Calculated properties

| Crystal | Symmetry | System | Method | Remark | Result |
|---|---|---|---|---|---|
| KHoO2 | R-3m, No. 166 | point defect Ta_{Ho} | the study of a defect in HSE06 (with r2SCAN's lattice and size correction) | 4f levels left out | defect's donor level by HSE06, below the conduction-band bottom 0.61 eV; defect's acceptor level by HSE06, above the valence-band top 5.26 eV; defect's deepest level by HSE06, from the nearer band edge 1.38 eV |
| LaZnIn | P63/mmc, No. 194 | - | r²SCAN | - | spin polarisation at Fermi level 0.0 % |
| Ca2MgPt2 | Immm, No. 71 | - | r²SCAN | - | quadrupole coupling size (Mg) 14.0 MHz; highest NQR line (Mg) 3.85 MHz |
| FePTe | P21/c, No. 14 | electrons as charge carriers | r2SCAN + SOC | The undoped crystal's own electrons and holes change the coefficient by 10 μV/K or more up to 10¹⁹ per cm³ at 900 K, and the second set's often at heavier doping and lower temperature too. Those values hang on the gap, and on giving electrons and holes the same relaxation time. r2SCAN usually makes a gap too narrow | highest power factor over relaxation time (300 K) 37 ×10¹⁰ W/(m K² s); highest power factor over relaxation time (600 K) 57 ×10¹⁰ W/(m K² s); highest power factor over relaxation time (900 K) 65 ×10¹⁰ W/(m K² s) |
| C8H20Cl2CoN4O4 | P-1, No. 2 | - | r2SCAN+rVV10 | - | mean Bader basin volume (N) 12.1 Å³; mean Bader basin volume (H) 5.5 Å³; mean Bader basin volume (Co) 9.9 Å³; mean Bader basin volume (C) 9.9 Å³; mean Bader basin volume (O) 15.2 Å³; mean Bader basin volume (Cl) 30.4 Å³ |
| Au2ZrAl | Fm-3m, No. 225 | - | r²SCAN | - | reflectance (450 nm) 50 %; reflectance (550 nm) 55 %; reflectance (633 nm) 57 %; reflectance (650 nm) 58 % |
| TaCo2Ni | I-4m2, No. 119 | - | r²SCAN | - | states at Fermi level with spin-orbit coupling 0.51 per eV per atom; cohesive energy with spin-orbit coupling 5.49 eV/atom |
| YSc2Rh3Ni6 | C2/m, No. 12 | - | r2SCAN+rVV10 | - | net magnetic moment 0.28 μB/atom |